Simulation summary

Crystal	Symmetry	Theory	Result
orthorhombic GeSi11	Pmm2	optB88-vdW	volume of the conventional unit cell (Z = 1) 247.8 Å³
anti-ThCr2Si2-type Ce2BiO2	I4/mmm	r2SCAN+rVV10	unit cell volume (10 atoms) 214.7 Å³